Computed values

compound; space group; theory; nearest neighbours (Y–Se) [Å]; nearest neighbours (La–Se) [Å]
LaYSe2; R3m; r²SCAN+rVV10; 2.82; 3.01